{"formula": "Mg3NbSbO8", "sg": "R3m", "xc": "SevenNet-l3i5 (machine-learned potential)", "transverse speed of sound in a polycrystal [km/s]": 3.357, "elastic Debye temperature [K]": 482.3}
{"formula": "Y2Sc2InN5", "sg": "Immm", "xc": "PBEsol", "transverse speed of sound in a polycrystal [km/s]": 4.571, "elastic Debye temperature [K]": 644.8}
{"formula": "Zn3CdSSeTe2", "sg": "Amm2", "xc": "SevenNet-l3i5 (machine-learned potential)", "transverse speed of sound in a polycrystal [km/s]": 1.888, "elastic Debye temperature [K]": 209.9}
{"formula": "Gd3Te2Se", "sg": "P-3m1", "xc": "PBEsol", "remark": "not the ground state", "transverse speed of sound in a polycrystal [km/s]": 2.014, "elastic Debye temperature [K]": 222.0}
{"formula": "Mo6AlGe", "sg": "Pm-3", "xc": "PBEsol", "transverse speed of sound in a polycrystal [km/s]": 3.734, "elastic Debye temperature [K]": 504.4}
{"formula": "Cd4S3O", "sg": "P-43m", "xc": "PET-OMat-S (machine-learned potential)", "transverse speed of sound in a polycrystal [km/s]": 1.859, "elastic Debye temperature [K]": 217.6}
{"formula": "Al5NAs2PSb", "sg": "Cm", "xc": "SevenNet-l3i5 (machine-learned potential)", "transverse speed of sound in a polycrystal [km/s]": 2.880, "elastic Debye temperature [K]": 349.0}
{"formula": "PbLaZnNbO6", "sg": "R3", "xc": "r2SCAN", "transverse speed of sound in a polycrystal [km/s]": 2.531, "elastic Debye temperature [K]": 358.2}